Calculated properties

crystal & space group & functional & result \\
\hline
FeMnSn₄ & I422 & r²SCAN & cell volume (Z = 2) 240.0 Å³ \\
CsHgSb & P6₃/mmc & PBE+D3(BJ) & unit-cell volume 231.7 Å³; number of formula units Z 2 \\